Q: What does PBEsol on HSE06 bands + SOC give for zinc-blende MgSe in F-43m (remark: doubtful: a label or description may not fit the structure that was computed)?
A: The orientation-averaged mobility of holes at room temperature is 15.26 cm2/V·s, the average hole mobility in the strained plane at room temperature is 15.26 cm2/V·s and the mobility of holes along the normal to the strained plane at room temperature is 15.26 cm2/V·s.